Computed values

r²SCAN with HSE06 band edges run on SrZnAsF (P4/nmm, no. 129), O replacing F (O_F) finished: (0/-1) thermodynamic transition level above the valence band edge = 0.04 eV, (0/-1) thermodynamic transition level below the conduction band edge = 1.46 eV
r²SCAN with HSE06 band edges run on lanthanum fluoroselenide (P6_3/mmc, no. 194), Cl replacing Se (Cl_Se) (remark: further charges may be stable) finished: (+1/0) thermodynamic transition level above the valence band edge = 2.61 eV, (+1/0) thermodynamic transition level below the conduction band edge = 0.02 eV
DFT-HSE06 run on diamond cubic elemental silicon (Fd-3m, no. 227), C–Au complex (C_Si–Au_Si) (remark: at or just beyond a band edge in HSE06) finished: (-1/-2) thermodynamic transition level above the valence band edge = 1.17 eV, (-1/-2) thermodynamic transition level below the conduction band edge = -0.02 eV
DFT-HSE06 run on amorphous Al-O-N (42.9 at.% O and 14.3 at.% N, balance Al), interstitial F (F_i), mean across sites (remark: this method failed its lab check in oxides; a learned potential made the glass; the carrier often lies away from the defect) finished: (0/-1) thermodynamic transition level above the valence band edge = 1.40 eV, (0/-1) thermodynamic transition level below the conduction band edge = 3.17 eV
r²SCAN with HSE06 band edges run on chalcopyrite BeSnAs2, C replacing As (C_As) finished: (0/-1) thermodynamic transition level above the valence band edge = 0.03 eV, (0/-1) thermodynamic transition level below the conduction band edge = 1.31 eV
r²SCAN+rVV10 with HSE06 band edges run on Cs3Al2Sb3 (P2_1/m, no. 11), interstitial H (H_i) finished: (+1/-1) thermodynamic transition level above the valence band edge = 0.71 eV, (+1/-1) thermodynamic transition level below the conduction band edge = 0.55 eV
r²SCAN+rVV10 with HSE06 band edges run on Ge2SiS4 (P2_1/c, no. 14), S antisite on the Si site (S_Si) finished: (+2/0) thermodynamic transition level above the valence band edge = 0.86 eV, (+2/0) thermodynamic transition level below the conduction band edge = 2.18 eV, (-1/-2) thermodynamic transition level above the valence band edge = 1.68 eV, (-1/-2) thermodynamic transition level below the conduction band edge = 1.36 eV
DFT-HSE06 run on amorphous O-La-Si (18.2 at.% La and 18.2 at.% Si, balance O), interstitial Pt (Pt_i), mean across sites (remark: this method failed its lab check; a learned potential made the glass) finished: (+3/+2) thermodynamic transition level above the valence band edge = 0.75 eV, (+3/+2) thermodynamic transition level below the conduction band edge = 5.09 eV, (+2/+1) thermodynamic transition level above the valence band edge = 3.06 eV, (+2/+1) thermodynamic transition level below the conduction band edge = 2.77 eV
DD-RSH-CAM run on hexagonal La2O3 (P-3m1), O vacancy, site 2d at 1/3 2/3 0.65 (remark: further charges may be stable) finished: (+2/+1) thermodynamic transition level above the valence band edge = 4.54 eV, (+2/+1) thermodynamic transition level below the conduction band edge = 1.76 eV, (+1/0) thermodynamic transition level above the valence band edge = 5.12 eV, (+1/0) thermodynamic transition level below the conduction band edge = 1.17 eV
DD-RSH-CAM run on CaZn2As2 (P-3m1, no. 164), Al replacing Zn (Al_Zn) finished: (+1/0) thermodynamic transition level above the valence band edge = 1.36 eV, (+1/0) thermodynamic transition level below the conduction band edge = 0.00 eV
DFT-HSE06 run on tetragonal barium titanium oxide (P4mm, no. 99), S replacing O (S_O), Wyckoff site 1b, x = 0.5, y = 0.5, z = 0.04 (remark: By its imaginary polar vibration the perfect crystal would distort at 0 K, and these numbers are for the undistorted form) finished: (+2/0) thermodynamic transition level above the valence band edge = 1.35 eV, (+2/0) thermodynamic transition level below the conduction band edge = 2.01 eV
DFT-HSE06 run on 2H-aluminium nitride, Zn–Si complex (Zn_Al–Si_Al) finished: (+1/0) thermodynamic transition level above the valence band edge = 0.42 eV, (+1/0) thermodynamic transition level below the conduction band edge = 5.17 eV
r²SCAN with HSE06 band edges run on lithium carbodiimide (I4/mmm, no. 139), interstitial Cu (Cu_i) finished: (+1/0) thermodynamic transition level above the valence band edge = 2.72 eV, (+1/0) thermodynamic transition level below the conduction band edge = 2.17 eV, (0/-1) thermodynamic transition level above the valence band edge = 3.47 eV, (0/-1) thermodynamic transition level below the conduction band edge = 1.43 eV
DD-RSH-CAM run on h-boron nitride, interstitial Zn (Zn_i) finished: (+2/+1) thermodynamic transition level above the valence band edge = 3.14 eV, (+2/+1) thermodynamic transition level below the conduction band edge = 3.60 eV, (+1/0) thermodynamic transition level above the valence band edge = 3.78 eV, (+1/0) thermodynamic transition level below the conduction band edge = 2.96 eV, (0/-1) thermodynamic transition level above the valence band edge = 6.20 eV, (0/-1) thermodynamic transition level below the conduction band edge = 0.54 eV
r²SCAN with HSE06 band edges run on SrNb4O11 (P6_322, no. 182), O vacancy defect (Vac_O), Wyckoff position 12i (0.06, 0.44, 0.65) (remark: further charges may be stable) finished: (+2/+1) thermodynamic transition level above the valence band edge = 3.86 eV
DFT-HSE06 run on amorphous Al2O3, Sb on Al's site, mean over sites (remark: this method failed its lab check; a learned potential made the glass) finished: (+2/0) thermodynamic transition level above the valence band edge = 2.13 eV, (+2/0) thermodynamic transition level below the conduction band edge = 3.34 eV
r²SCAN+rVV10 with HSE06 band edges run on CdSc2Se4 (Fd-3m), Se on Cd's site (remark: further charges may be stable) finished: (+2/+1) thermodynamic transition level above the valence band edge = 0.17 eV, (+2/+1) thermodynamic transition level below the conduction band edge = 1.18 eV, (+1/0) thermodynamic transition level above the valence band edge = 0.21 eV, (+1/0) thermodynamic transition level below the conduction band edge = 1.14 eV
DD-RSH-CAM run on clinopyroxene MgGeO3 (C2/c), O vacancy, site 8f at 0.12 0.26 0.12 (remark: further charges may be stable) finished: (+2/0) thermodynamic transition level above the valence band edge = 3.37 eV, (+2/0) thermodynamic transition level below the conduction band edge = 3.26 eV
DFT-r2SCAN run on amorphous O-Al-Hf (25 at.% Al and 12.5 at.% Hf, balance O), Ti replacing Al (Ti_Al), mean across sites (remark: the same calculation in HSE06 failed its lab check; a learned potential made the glass) finished: (+1/0) thermodynamic transition level above the valence band edge = 3.01 eV, (0/-1) thermodynamic transition level above the valence band edge = 4.16 eV
r²SCAN+rVV10 with HSE06 band edges run on Cs2LiScCl6 (R-3m, no. 166), Li vacancy defect (Vac_Li) (remark: further charges may be stable) finished: (0/-1) thermodynamic transition level above the valence band edge = 1.43 eV, (0/-1) thermodynamic transition level below the conduction band edge = 3.98 eV
DD-RSH-CAM run on B-type dysprosium(III) oxide, O interstitial (O_i) (remark: 4f levels left out) finished: (+1/0) thermodynamic transition level above the valence band edge = 0.75 eV, (+1/0) thermodynamic transition level below the conduction band edge = 6.08 eV, (0/-2) thermodynamic transition level above the valence band edge = 3.39 eV, (0/-2) thermodynamic transition level below the conduction band edge = 3.44 eV
DFT-HSE06 run on 4H-carborundum, Sc–P complex (Sc_Si–P_C) finished: (+1/0) thermodynamic transition level above the valence band edge = 0.30 eV, (+1/0) thermodynamic transition level below the conduction band edge = 2.84 eV
r²SCAN with HSE06 band edges run on palladium(II) sulfate (C2/c, no. 15), Pd interstitial (Pd_i) finished: (+1/0) thermodynamic transition level above the valence band edge = 1.84 eV, (+1/0) thermodynamic transition level below the conduction band edge = 1.31 eV, (0/-1) thermodynamic transition level above the valence band edge = 2.31 eV, (0/-1) thermodynamic transition level below the conduction band edge = 0.84 eV
DFT-r2SCAN run on zircon-type hafnium orthosilicate, H–N complex (H_i–N_O) (remark: N_O–H_i(-2) is lower with its parts further apart) finished: (0/-2) thermodynamic transition level above the valence band edge = 5.13 eV